First-principles data

V2Nb4K4O17 (Cm) by r2SCAN meta-GGA → unit cell volume (Z = 2) 792.2 Å³, volume per atom 14.67 Å³
Au2Ca (P6/mmm) by LAK → unit cell volume 72.39 Å³, number of formula units Z 1